Computed values

1. SnK$_{4}$SiO$_{6}$ (P2$_{1}$/m): SevenNet-0+D3(BJ) (machine-learned potential) conventional cell volume 381.5 Å³, number of atoms in the cell 24
2. Al$_{2}$Ga$_{5}$As$_{4}$Sb$_{3}$ (R3m): r²SCAN conventional cell volume (hexagonal axes, 42 atoms) 1069 Å³, volume per atom 25.44 Å³
3. NbP$_{6}$O$_{12}$ (R$\bar{3}$): r²SCAN volume of the conventional unit cell (hexagonal axes, 57 atoms) 870.9 Å³, volume per atom 15.28 Å³
4. Fe6PtPd (P4/mmm): EAM (force field) unit-cell volume 98.43 Å³, number of formula units Z 1
5. Sn$_{2}$Co$_{3}$Cr$_{2}$ (R3m): GGA-PBEsol cell volume (hexagonal axes) 293.1 Å³, number of formula units Z 3
6. A15 AuNb$_{3}$: BEEF-vdW volume of the conventional unit cell (8 atoms) 144.4 Å³
7. GaIn$_{2}$Ni$_{2}$ (Immm): r²SCAN volume of the unit cell (Z = 2) 159.5 Å³
8. YPtPO (P4/nmm): AM05 volume of the unit cell (8 atoms) 125.6 Å³